First-principles data

monoclinic InSbTe3 (Cc)
functional: PET-OMat-S (machine-learned potential)
unit-cell volume (Z = 4): 770.1 Å³

orthorhombic Ba2CdHfO5 (Ima2)
functional: DFT-r2SCAN
unit-cell volume: 601.9 Å³
number of formula units Z: 4
volume per atom: 16.72 Å³

orthorhombic Ta2MoSe8 (Cmmm)
functional: vdW-DF-cx
conventional cell volume: 647.8 Å³
number of formula units Z: 2

rhombohedral Cu2Ge2STe3 (R3m)
functional: DFT-PBEsol
unit cell volume (hexagonal axes): 495.2 Å³
number of formula units Z: 3

LiF (Fm-3m)
functional: PET-OMat-S (machine-learned potential)
volume of the conventional unit cell: 66.96 Å³
number of atoms in the cell: 8

K2Pb2O3 (I213)
functional: DFT-HSE06
unit cell volume (Z = 4): 618.8 Å³

tetragonal CsMg4P3 (P4/mmm)
functional: r²SCAN+rVV10
unit cell volume: 198.6 Å³
number of formula units Z: 1

cubic ScOs3C (Pm-3m)
functional: DFT-r2SCAN
volume of the conventional unit cell (Z = 1): 67.95 Å³
volume per atom: 13.59 Å³